Calculations on RbFe2S3 (Cmcm) (+1.6% uniaxial strain along [100]) with DFT (PBE) yield a longest distance from S to its first shell of neighbours of 2.192 Å and a mean transverse strain of -0.464 %.
Calculations on monoclinic Cl2 Nb1 S2 (No. 12) (-2.4% uniaxial deformation along [100]) with r²SCAN+D3(BJ) yield a longest distance from S to its first shell of neighbours of 2.000 Å and a mean transverse strain of 0.510 %.